Ge3Sn4C3 (R3m) by PET-MAD-S 1.6 (machine-learned potential) → elastic constant C11 119.9 GPa, elastic constant C12 57.47 GPa, elastic constant C13 43.56 GPa, elastic constant C33 78.48 GPa, elastic constant C44 -5.38 GPa
Al3Si2 (Pmma), (013) surface by DFT (r2SCAN) → surface energy 1.1 J/m2
(Al0.7B0.3)2O3 glass by r2SCAN with HSE06's shift (remark: a learned potential made the glass) → calculated Tauc gap 6.245 eV, refractive index at 633 nm 1.614
Zr3O3N2 (Cm), vanadium-for-Zr substitution, Wyckoff site 2a, x = 0.67, y = 0, z = 0.19 by r2SCAN with HSE06 band edges (remark: further charges may be stable) → unpaired electrons (charge +1) 0.00, unpaired electrons (charge 0) 1, unpaired electrons (charge -1) 2, unpaired electrons (charge -2) 3